Computed values

hexagonal Br3CdCs (P6_3/mmc) by r²SCAN+rVV10 → unit-cell volume (10 atoms) 336.1 Å³, volume per atom 33.61 Å³
rhombohedral BiS2Tl (R-3m) by DFT (LDA) → unit-cell volume (hexagonal axes) 302.7 Å³, number of atoms in the cell 12
cubic MgS (F-43m) by DFT (r2SCAN) → unit-cell volume 181.8 Å³, number of formula units Z 4, volume per atom 22.72 Å³
HfTaN2 (I41/amd) by DFT-PBEsol → unit-cell volume (16 atoms) 174.4 Å³, volume per atom 10.90 Å³
rhombohedral As5GaIn4 (R-3m) by DFT-PBEsol → unit-cell volume (hexagonal axes, 30 atoms) 653.9 Å³
rhombohedral Al4RhRu2 (R-3m) by hybrid DFT (HSE06) → unit-cell volume (hexagonal axes) 304.4 Å³, number of formula units Z 3
tetragonal MnNi3Pt (I4mm) by DFT-PBEsol (remark: not the ground state) → unit-cell volume (Z = 2) 117.1 Å³, volume per atom 11.71 Å³
Ti3P-type GeLa3 (P4_2/n) by DFT (r2SCAN) → unit-cell volume 1035 Å³, number of atoms in the cell 32, volume per atom 32.34 Å³
tetragonal Ge2HfTa (P4/mmm) by DFT (LDA) → unit-cell volume 71.92 Å³, number of atoms in the cell 4
trigonal Ba6Cl2HN3 (P-3m1) by r²SCAN+rVV10 → unit-cell volume (Z = 1) 312.1 Å³
orthorhombic Si6Ta2Ti (C222) by DFT-PBE → unit-cell volume (Z = 2) 260.9 Å³
tetragonal GeSb2Te4 (I-4m2) by SevenNet-0 (machine-learned potential) → unit-cell volume 455.7 Å³, number of formula units Z 2
tetragonal BBiF6 (P4/nmm) by DFT (r2SCAN) → unit-cell volume (16 atoms) 238.6 Å³
monoclinic AsInZr2 (Cm) by MACE-MPA-0 (machine-learned potential) → unit-cell volume 179.9 Å³, number of atoms in the cell 8
hexagonal MoN2Ta (P-6) by PW91 → unit-cell volume (Z = 3) 135.8 Å³
Ga2Al2AsBi3 (P3m1) by BLYP → unit-cell volume (Z = 1) 266.2 Å³